First-principles data

| formula | symmetry | system | method | remark | result |
|---|---|---|---|---|---|
| body-centered cubic K(110) on top of skutterudite IrSb3(110) | - | - | r²SCAN+rVV10 | - | minimum interfacial distance 3.22 Å |
| RhMn2Sc3Si3 | No. 38 | - | r2SCAN | - | Sc 3d contribution to N(E_F) in states per eV per Sc atom 0.53; Mn 3d contribution to N(E_F) in states per eV per Mn atom 0.61; Rh 4d contribution to N(E_F) in states per eV per Rh atom 0.38; Si 3p contribution to N(E_F) in states per eV per Si atom 0.16 |
| AgPt2Mg3Y3 | No. 189 | - | r2SCAN | - | ε′(633 nm) -5.5; imaginary part of the dielectric function at 633 nm 21 |
| MgBiF6 | No. 163 | - | r2SCAN | - | modulus of elasticity in shear 24.9 GPa; modulus of elasticity 60.1 GPa; Poisson's ratio (μ) 0.21; ρ_calc 5.17 g/cm^3; bulk modulus of elasticity 31.8 GPa; elastic anisotropy index Aᵁ 1.5 |
| CsEuSiS4 | P212121 | at 600 K | r²SCAN+rVV10 | - | phonon frequency below which 50% of the heat is carried for a grain size of 100 nm 32 cm⁻¹; phonon frequency below which 90% of the heat is carried for a grain size of 100 nm 61 cm⁻¹ |
| titanium(III) oxide chloride | No. 59 | - | r²SCAN+U+rVV10 | - | percent change in lattice parameter a per 1% change in volume 0.11; percent change in lattice parameter b per 1% change in volume 0.05; linear strain along c (%) per 1% increase in volume 0.84 |
| NiCr5S8 | P2/m | - | r2SCAN | - | closest Cr–S contact distance 2.34 Å; closest Ni–S contact distance 2.40 Å |
| 1T-silicon ditelluride | No. 164 | - | BEEF-vdW | - | minimum optical phonon frequency ω_min at the Γ point (imaginary modes negative) 79.04 cm⁻¹ |
| CdNd6Si2S14 | No. 143 | - | HSE06 | 4f levels left out | computed band gap 2.70 eV |
| Ni2PdSb6 | P-31m | - | PBEsol+SOC | - | electron–phonon coupling constant λ 0.25; partial λ of the lowest three phonon branches relative to λ_tot 28 %; T_c 0.00 K; T_c^aniso 0.00 K; phonon-enhanced Sommerfeld coefficient 10 mJ/(K² mol of formula units); density of states at the Fermi level for both spins 0.38 per eV per atom |
| amorphous Ge50Se30Te20 | - | - | r²SCAN+rVV10 | a learned potential made the glass; its conductivities tend to be high | minimum thermal conductivity at 300 K (Cahill-Pohl model) 0.34 W/m-K; Cahill minimum lattice thermal conductivity κ_min at high temperature 0.34 W/m-K; longitudinal sound velocity 2.71 km/s; transverse elastic wave velocity 1.50 km/s |
| carbon diselenide | No. 62 | - | HSE06+D3 | - | mean atomic volume 33.4 Å3/atom |